With r2SCAN, we obtain for Y3O (No. 182) a compression modulus of 69 GPa.
Calculations on V4Hf3O16 (No. 2) with r2SCAN+U yield a compression modulus of 139 GPa.
With r2SCAN, we obtain for Al4PdIrBa2 (No. 38) a compression modulus of 58 GPa.
With r2SCAN+U, we obtain for Fe4SrBaO8 (No. 162) a compression modulus of 95 GPa.